DFT results

Ba2ScO4(103) (I4/mmm, no. 139), top layer a half layer of O, then Ba; r2SCAN meta-GGA; average surface stress (f_xx + f_yy)/2 (positive in tension): -0.3 N/m
CaCd2P2(0001) (P-3m1, no. 164), top layer Cd, then P; r2SCAN meta-GGA; average surface stress (f_xx + f_yy)/2 (positive in tension): 0.5 N/m
YCr4C4(001) (I4/m, no. 87), top layer YCr4C4, then YCr4C4; r2SCAN meta-GGA; average surface stress (f_xx + f_yy)/2 (positive in tension): 0.4 N/m
Ba5Mg2 (Ibam), (021) surface, ending in Ba over Ba and BaMg2; r2SCAN meta-GGA; average surface stress (f_xx + f_yy)/2 (positive in tension): 0.3 N/m
BaPt2O6(10-12) (P-31m, no. 162), top layer O, then Pt; r2SCAN meta-GGA; average surface stress (f_xx + f_yy)/2 (positive in tension): 0.3 N/m
orthorhombic Sb2Se3 (Pnma), (101) surface, ending in Se over Se; r²SCAN+rVV10; average surface stress (f_xx + f_yy)/2 (positive in tension): 0.2 N/m
Tl3PO4 (P63), (10-10) surface, ending in Tl over O; r2SCAN meta-GGA; average surface stress (f_xx + f_yy)/2 (positive in tension): 0.2 N/m
Zr2NiPdCu2In2(001) (P-4m2, no. 115), top layer a half layer of PdCu, then ZrIn; r2SCAN meta-GGA; average surface stress (f_xx + f_yy)/2 (positive in tension): 2.0 N/m
Tl3AsO4(11-20) (P63, no. 173), top layer Tl, then TlO; r2SCAN meta-GGA; average surface stress (f_xx + f_yy)/2 (positive in tension): 0.1 N/m
Ag2HgGeSe4(110) (I-42m, no. 121), top layer a half layer of Ag, then Se; r²SCAN+rVV10; average surface stress (f_xx + f_yy)/2 (positive in tension): 0.4 N/m
BaMoO3(SeO3) (P21/c), (010) surface, ending in half a plane of O over O, Mo, half a plane of O and Se; r2SCAN meta-GGA; average surface stress (f_xx + f_yy)/2 (positive in tension): -0.2 N/m
CrB-type VB(110) (Cmcm, no. 63), top layer V, then B; r2SCAN meta-GGA; average surface stress (f_xx + f_yy)/2 (positive in tension): 0.6 N/m
Ba4In6O13(100) (Iba2, no. 45), top layer a half layer of O, then O; r2SCAN meta-GGA; average surface stress (f_xx + f_yy)/2 (positive in tension): 0.4 N/m
Ti8GaC4 (I4/m), (110) surface, ending in half a plane of Ga over Ti; r2SCAN meta-GGA; average surface stress (f_xx + f_yy)/2 (positive in tension): 2.1 N/m
Sc4GeS2(100) (Cmcm, no. 63), top layer Sc4GeS2, then Sc4GeS2; r2SCAN meta-GGA; average surface stress (f_xx + f_yy)/2 (positive in tension): -0.1 N/m
CsNH2SO3 (P21/c), (10-2) surface, ending in half a plane of H over N, half a plane of H and O; r2SCAN meta-GGA; average surface stress (f_xx + f_yy)/2 (positive in tension): 0.1 N/m
MnCo5Al4(110) (P4/mmm, no. 123), top layer MnCo5Al4, then MnCo5Al4; r2SCAN meta-GGA; average surface stress (f_xx + f_yy)/2 (positive in tension): 1.4 N/m
SrB2S4(010) (P21/c, no. 14), top layer S, then B; r2SCAN meta-GGA; average surface stress (f_xx + f_yy)/2 (positive in tension): 0.5 N/m
Ag4CuF5(100) (I4/m, no. 87), top layer F, then Ag; r2SCAN meta-GGA; average surface stress (f_xx + f_yy)/2 (positive in tension): 0.9 N/m
MoO2(NO3)2(001) (P21/c, no. 14), top layer O, then N; r²SCAN+rVV10; average surface stress (f_xx + f_yy)/2 (positive in tension): 0.0 N/m
BaPdGe3(100) (I4mm, no. 107), top layer BaPdGe3, then BaPdGe3; r2SCAN meta-GGA; average surface stress (f_xx + f_yy)/2 (positive in tension): 1.3 N/m